Simulation summary

Y3GaSe4S2 [P1], (001) in-plane biaxial strain of +1.2%; PBEsol; strain energy E_s: 1.990 meV atom⁻¹; average in-plane stress (tensile positive): 1.203 GPa
MgHg3S4 [P3m1], +6.75% shear strain between [1-100] and [0001]; PBEsol; strain energy E_s: 4.749 meV atom⁻¹; σ_shear: 0.919 GPa
SnSiGe2 [Pmm2], -2.4% uniaxial strain along [100]; r2SCAN; strain energy E_s: 5.555 meV atom⁻¹; stress along the uniaxial loading direction (positive for tension): -2.803 GPa
RbKCaSnO4 [P2/m], (001) in-plane biaxial strain of -1.5%; PET-OMat-S (machine-learned potential); strain energy E_s: 4.219 meV atom⁻¹; average in-plane stress (tensile positive): -2.897 GPa
K4Cd4As2BiSb [I4mm], (110) in-plane biaxial strain of -1.2%; AM05; strain energy E_s: 1.533 meV atom⁻¹; average in-plane stress (tensile positive): -0.713 GPa
RuIn3 [P4_2/mnm], (110) in-plane biaxial strain of +2.4%; r2SCAN; strain energy E_s: 13.64 meV atom⁻¹; average in-plane stress (tensile positive): 3.903 GPa
GaAl3P2Sb2 [P-4m2], ε_[001] = +2%, uniaxial; rev-vdW-DF2; strain energy E_s: 2.037 meV atom⁻¹; stress along the uniaxial loading direction (positive for tension): 1.315 GPa
Ba2GeSe4 [Ama2], -0.8% biaxial strain in the (001) plane; r2SCAN; strain energy E_s: 0.550 meV atom⁻¹; average in-plane stress (tensile positive): -0.338 GPa
Pd5ZnBi [P4/mmm], (001) in-plane biaxial strain of +1%; r2SCAN; strain energy E_s: 1.241 meV atom⁻¹; average in-plane stress (tensile positive): 0.997 GPa
CaCdAl8O14 [C2], +1.5% uniaxial strain along [010], other dimensions held; PBEsol; strain energy E_s: 1.784 meV atom⁻¹; stress along the uniaxial loading direction (positive for tension): 3.100 GPa
Pt [Fm-3m], (110) in-plane biaxial strain of +0.5%; EAM (force field); strain energy E_s: 0.717 meV atom⁻¹; average in-plane stress (tensile positive): 1.531 GPa
Rb2CaThO4 [P2/m], (010) in-plane biaxial strain of +1.2%; PBEsol; strain energy E_s: 2.219 meV atom⁻¹; average in-plane stress (tensile positive): 1.611 GPa
AlN [P4_2/mnm], ε_[110] = -3%, uniaxial; SCAN; strain energy E_s: 9.829 meV atom⁻¹; stress along the uniaxial loading direction (positive for tension): -9.556 GPa
TiPdNi4 [F-43m], ε_[001] = +2.4%, uniaxial; EAM (force field); strain energy E_s: 3.205 meV atom⁻¹; stress along the uniaxial loading direction (positive for tension): 3.297 GPa
3R-MoS2, ε_[11-20] = +3%, uniaxial; BEEF-vdW; strain energy E_s: 8.882 meV atom⁻¹; stress along the uniaxial loading direction (positive for tension): 4.847 GPa
Sc3InAl2N6 [Amm2], +2.4% uniaxial strain along [010], other dimensions held; PBEsol; strain energy E_s: 5.792 meV atom⁻¹; stress along the uniaxial loading direction (positive for tension): 7.603 GPa
Ga6AsP5 [C222], ε_[010] = -0.8%, uniaxial; r2SCAN; strain energy E_s: 0.431 meV atom⁻¹; stress along the uniaxial loading direction (positive for tension): -0.802 GPa
Fr2AgAsCl6 [Fm-3m], (001) in-plane biaxial strain of -2.4%; PBEsol; strain energy E_s: 5.973 meV atom⁻¹; average in-plane stress (tensile positive): -1.567 GPa
Mg2Cd3SSe4 [R3m], (0001) in-plane biaxial strain of +1.5%; PBEsol; strain energy E_s: 3.212 meV atom⁻¹; average in-plane stress (tensile positive): 1.281 GPa
4H-ZnS, uniaxially strained by +2.4% along [11-20], zero transverse strain; PBEsol; strain energy E_s: 4.271 meV atom⁻¹; stress along the uniaxial loading direction (positive for tension): 2.918 GPa
open-framework Si (Si24) [Cmcm], (010) in-plane biaxial strain of +1%, no out-of-plane cell relaxation; GFN1-xTB (tight binding); strain energy E_s: 2.301 meV atom⁻¹; average in-plane stress (tensile positive): 1.502 GPa
VW2Si6 [Immm], ε_[100] = +1.6%, uniaxial; MACE-MPA-0 (machine-learned potential); strain energy E_s: 3.993 meV atom⁻¹; stress along the uniaxial loading direction (positive for tension): 5.964 GPa
Al5Sb3Te3 [Pmm2], (001) in-plane biaxial strain of +1.5%; PET-OMat-S+D3(BJ) (machine-learned potential); strain energy E_s: 2.743 meV atom⁻¹; average in-plane stress (tensile positive): 0.943 GPa
BeZnS2 [P3m1], uniaxially strained by -3% along [1-100], zero transverse strain; WC; strain energy E_s: 7.513 meV atom⁻¹; stress along the uniaxial loading direction (positive for tension): -4.529 GPa